First-principles data

At the r2SCAN+D3(BJ) level, strontium monoxide in P6_3/mmc, no. 194 (started as wurtzite) shows an energy relative to the rocksalt structure of 104.6 meV/atom.